r²SCAN predicts that TiWMn2 in Fm-3m has a computed band gap of 0.00 eV.

rMS-RPBEl gives CaIrPtSi2 in P4/nmm (remark: doubtful: it includes the strain energy of another functional's geometry) an E_form of -0.91 eV atom⁻¹.